{"formula": "orthorhombic Al₃Ni₂Y", "sg": "Cmcm", "xc": "DFT (r2SCAN)", "energy above the convex hull [meV/atom]": 45, "atomization energy per atom [eV/atom]": 4.67, "D(E_F) [per eV per atom]": 0.42, "unrenormalised electronic heat capacity coefficient [mJ/(mol K²)]": 6.00, "mass density [g/cm³]": 4.99}
{"formula": "rhombohedral V₃TiLi₂O₈", "sg": "R-3m", "xc": "r²SCAN+U", "energy above the convex hull [meV/atom]": 17, "D(E_F) [per eV per atom]": 0.09, "unrenormalised electronic heat capacity coefficient [mJ/(mol K²)]": 2.9, "mass density [g/cm³]": 3.96}
{"formula": "tetragonal Cu₂Bi₂LaO₄Te₂", "sg": "I4/mmm", "xc": "r²SCAN+rVV10", "energy above the convex hull [meV/atom]": 0.0, "atomization energy per atom [eV/atom]": 4.57, "D(E_F) [per eV per atom]": 0.18, "unrenormalised electronic heat capacity coefficient [mJ/(mol K²)]": 4.7, "mass density [g/cm³]": 7.99, "E_form (SOC) [eV/atom]": -1.404}
{"formula": "Y3Pd2Ga3Ge", "sg": "P-62m", "xc": "DFT (r2SCAN)", "energy above the convex hull [meV/atom]": 107, "atomization energy per atom [eV/atom]": 4.48, "D(E_F) [per eV per atom]": 0.31, "unrenormalised electronic heat capacity coefficient [mJ/(mol K²)]": 6.48, "mass density [g/cm³]": 7.01}
{"formula": "rhombohedral In₂AgBa", "sg": "R-3m", "xc": "DFT (r2SCAN)", "energy above the convex hull [meV/atom]": 87, "atomization energy per atom [eV/atom]": 2.83, "D(E_F) [per eV per atom]": 0.62, "unrenormalised electronic heat capacity coefficient [mJ/(mol K²)]": 5.84, "mass density [g/cm³]": 6.33}
{"formula": "purple bronze Mo₆TlO₁₇", "xc": "DFT (r2SCAN)", "energy above the convex hull [meV/atom]": 0.0, "atomization energy per atom [eV/atom]": 5.57, "D(E_F) [per eV per atom]": 0.11, "unrenormalised electronic heat capacity coefficient [mJ/(mol K²)]": 6.0, "mass density [g/cm³]": 4.68, "E_form (SOC) [eV/atom]": -2.052}
{"formula": "La2Ag12Al5", "sg": "R-3m", "xc": "DFT (r2SCAN)", "energy above the convex hull [meV/atom]": 40, "atomization energy per atom [eV/atom]": 3.38, "D(E_F) [per eV per atom]": 0.43, "unrenormalised electronic heat capacity coefficient [mJ/(mol K²)]": 19.0, "mass density [g/cm³]": 7.84}
{"formula": "orthorhombic Al₃AgLa", "sg": "Cmcm", "xc": "DFT (r2SCAN)", "energy above the convex hull [meV/atom]": 0.0, "atomization energy per atom [eV/atom]": 3.98, "D(E_F) [per eV per atom]": 0.34, "unrenormalised electronic heat capacity coefficient [mJ/(mol K²)]": 3.95, "mass density [g/cm³]": 5.18}